Simulation summary

- K2FeCl5·H2O (space group Pnma): r2SCAN+U electron occupation of the 3p subshell per potassium atom 6.0, normalized first moment of the occupied K 3p projected density of states about the VBM -11.47 eV, electron occupation of the 3d subshell per iron atom 5.7, normalized first moment of the occupied Fe 3d projected density of states about the VBM -5.71 eV, electron occupation of the 2p subshell per oxygen atom 5.0, normalized first moment of the occupied O 2p projected density of states about the VBM -4.83 eV
- Mg₂Rh₃V (space group Cmmm, no. 65): DFT-r2SCAN density of states at the Fermi level 0.29 per eV per atom
- CdHg₄Mg₂S₇ (space group R3m, no. 160), +1.5% equibiaxial strain in (0001): AM05 computed min. direct gap 0.359 eV
- TmCuS2 (space group Pnma): DFT-r2SCAN average Bader volume of Tm 14.2 Å^3, average Bader volume of Cu 13.2 Å^3, average Bader volume of S 26.2 Å^3
- In₂NOSc₆ (space group Fm3̄m, no. 225): DFT-r2SCAN wavelength of the reflectance dip 590 nm, reflectivity at the dip 44 %
- BaNi₂Rh (space group R3m, no. 160): DFT-r2SCAN electric field gradient Vzz at Ba -15.9 ×10²¹ V/m², ηQ(Ba) 0.00, Ba quadrupolar coupling constant CQ (absolute value) 90.9 MHz, highest ν_NQR(Ba) 45.5 MHz, electric field gradient Vzz at Rh 5.87 ×10²¹ V/m², ηQ(Rh) 0.00
- Ti2Co3Rh3 (space group R-3m): PET-OMat-S (machine-learned potential) incompressibility 199 GPa
- zinc-blende AsIn (space group F4̄3m, no. 216), point defect Clᵢ, at the defect's most favorable μ limit: r2SCAN+rVV10 with HSE06 band edges formation energy at the VBM for charge state +1 1.87 eV, formation energy at the VBM for charge state 0 2.29 eV, formation energy at the VBM for charge state -1 3.16 eV
- CuZn4S4Br (space group P213): DFT-r2SCAN density ρ 4.38 g/cm^3, energy above the lowest-energy combination of other phases 61 meV per atom, crystal binding energy relative to isolated atoms 3.11 eV/atom
- C₄H₆O₄Zn (space group P2₁/c, no. 14): r2SCAN+rVV10 average Bader volume of Zn 10.6 Å^3, average Bader volume of H 6.6 Å^3, average Bader volume of C 7.9 Å^3, average Bader volume of O 16.3 Å^3
- orthorhombic perovskite LaO₃Sc, point defect Oᵢ: r2SCAN with HSE06 band edges zero-phonon line for electron capture in charge state 0 3.15 eV, Franck–Condon relaxation energy on electron trapping by the 0 charge state 2.99 eV
- GeSi, Inᵢ diffusion, ordered zinc-blende, +1 charge state: RPA+ on HSE06's orbitals (remark: In r2SCAN the search met a form with two or more host atoms on other elements' sites, 1.3 eV under the path's top; HSE06's gap at that k-point is only 0.27 eV in one structure, and the RPA is unsure at small gaps; The program warned of excitonic_instability and gap_may_close) three-dimensional diffusion barrier 1.48 eV
- USCl3 (space group Imma): r2SCAN+rVV10 highest spin moment in any atom-centred sphere 1.14 μB, energy of the lowest competing magnetic order relative to the lowest altermagnetic order -0.9 meV per magnetic atom
- NaO₆Se₂Y (space group Pna2₁, no. 33): DFT-HSE06 computed electronic band gap 5.69 eV
- MoO₆Ta₂ (space group P3̄1m, no. 162): r2SCAN+U electron DOS mass mde 2.5 m₀, effective density of states for electrons at room temperature 9.7e+19 cm^-3, energy separation to the next conduction band of the same spin 0.49 eV, effective mass of holes 1.2 m₀, density-of-states mass md* for holes 2.3 m₀, effective density of states for holes at room temperature 8.6e+19 cm^-3
- Cu₂MoNi₅ (space group I4/mmm, no. 139): DFT-r2SCAN Fermi-level DOS projected onto Mo 4d orbitals (per eV per Mo atom) 1.50, Fermi-level DOS projected onto Ni 3d orbitals (per eV per Ni atom) 0.82, Fermi-level DOS projected onto Cu 3d orbitals (per eV per Cu atom) 0.29
- Zn2Cd2SeS3 (space group P1): DFT-HSE06 lowest zone-centre optic mode frequency (negative when imaginary) 49.75 1/cm
- MnMo₂O₈ (space group P1̄, no. 2), calculated at 600 K: r2SCAN+U+rVV10 median heat-carrier speed in the most thermally conductive direction 3.2 km/s, median phonon lifetime (heat-carrying modes, κ_max direction) 6.1 ps
- AlCdSbSe (space group R3m, no. 160), free carriers (electrons): HSE06 with spin–orbit coupling Seebeck coefficient S at room temperature and doping concentration 1e+18 cm⁻³ -240 uV/K, Seebeck coefficient S at room temperature and doping concentration 1e+19 cm⁻³ -87 uV/K, Seebeck coefficient S at room temperature and doping concentration 1e+20 cm⁻³ -24 uV/K
- CuHfNiZn (space group F4̄3m, no. 216): DFT-r2SCAN electron occupation of the 3d subshell per zinc atom 9.9, zinc 3d band centre (filled states only, Fermi level at zero) -7.22 eV
- BiLa₆Se₁₂ (space group R3̄, no. 148): BEEF-vdW (remark: doubtful: it includes the strain energy of another functional's geometry) E_form -1.59 eV/atom
- C₁₀H₁₂AgN₇O₃ (space group P1̄, no. 2): r2SCAN+rVV10 electron band mass 48.00 m₀
- B₃CMo₆ (space group Amm2, no. 38), -1.5% (001) biaxial strain, out-of-plane dimension fixed: DFT-r2SCAN average nearest-neighbor distance ⟨dNN⟩ 2.177 angstrom, maximum first-shell bond length around carbon 2.391 angstrom
- Mg₂N₄SrW (space group Pmn2₁, no. 31), calculated at 300 K: DFT-r2SCAN force from third-order IFCs as % of that from second-order IFCs at classical thermal displacements 15, Γ_4ph as a percentage of Γ_total for heat-carrying phonons 3, wave-like tunneling share of κL in percent 2
- Sc3HfCu2 (space group P4/mmm): DFT-PBEsol volume 18.4 Å3/atom
- InGa3P2Sb2 (space group R3m): DFT-r2SCAN (remark: without LO-TO splitting) highest Γ-point phonon frequency 356 1/cm
- Pt₁₂Sb₃Zn (space group P4/mmm, no. 123): DFT-r2SCAN electronic density of states N(EF) with SO coupling 0.31 per eV per atom
- F₃In (space group Pm3̄m, no. 221): DFT-r2SCAN electron occupation of the 5s subshell per indium atom 0.4, normalized first moment of the occupied In 5s projected density of states about the VBM -4.10 eV, electron occupation of the 5p subshell per indium atom 0.5, normalized first moment of the occupied In 5p projected density of states about the VBM -2.08 eV, electron occupation of the 2p subshell per fluorine atom 5.7, normalized first moment of the occupied F 2p projected density of states about the VBM -1.00 eV
- CaLaPd2P2 (space group P63/mmc): DFT-r2SCAN ωp 3.76 eV, root-mean-square Fermi velocity 6.97 ×10⁵ m/s, ρ0λ product 24.9 ×10⁻¹⁶ Ω m², lowest free-carrier plasma energy 0.62 eV, maximum Drude plasma frequency 4.58 eV, ρλ along the most favorable axis 16.7 ×10⁻¹⁶ Ω m²
- Ca2MoInN (space group P4/mmm): DFT-PBEsol polycrystalline transverse sound velocity 3.100 km/s, Debye characteristic temperature from elastic data 380.5 K
- PSc₂Sn (space group R3̄m, no. 166): DFT-HSE06 Debye characteristic temperature from elastic data 370.9 K
- CeCu₂Ge₂La (space group P6̄m2, no. 187): DFT-PBEsol spin polarization P close to the Fermi level 40.06 %, largest single-site spin moment (m_max) 0.491 μB